Simulation summary

* tetragonal cobaltous bromide (CoBr2) (P4_2/nmc, No. 137): r2SCAN+U conventional cell volume 179.6 Å³, number of atoms in the cell 6
* HfTiV2Ge2 (I4mm): DFT-r2SCAN volume of the conventional unit cell (12 atoms) 189.1 Å³
* rhombohedral CsInTlBi (R3m, No. 160): MACE-MPA-0 (machine-learned potential) volume of the unit cell (hexagonal axes) 521.5 Å³, number of formula units Z 3, volume per atom 43.46 Å³
* orthorhombic silicon monotelluride (SiTe) (Pnma, No. 62): r2SCAN+rVV10 volume of the unit cell (8 atoms) 214.1 Å³